Q: What does r2SCAN+rVV10 give for chalcopyrite AgGaS2 [I-42d]?
A: The bulk modulus is 72 GPa.
Experiment gives it a bulk modulus of 60 GPa (isothermal, static compression).

Q: What does r2SCAN give for Th2ZrNbSb2 [Immm]?
A: The bulk modulus is 107 GPa.

Q: What does r2SCAN give for alpha-zinc chloride?
A: The bulk modulus is 10 GPa.
As measured, ZnCl2 (phase not stated) has a bulk modulus of 15.1 GPa (low-pressure phase).

Task: estimate the r2SCAN result for orthorhombic SrAu3Al3 [Pmmn].
Answer: bulk modulus 94 GPa